Calculated properties

* O3-sodium cobalt oxide [No. 166]: PET-OMAD-S (machine-learned potential) volume of the unit cell (hexagonal axes) 111.6 Å³, number of formula units Z 3
* Ga4Ti7O20 [C2/m]: r2SCAN meta-GGA volume of the unit cell (Z = 2) 662.8 Å³, volume per atom 10.69 Å³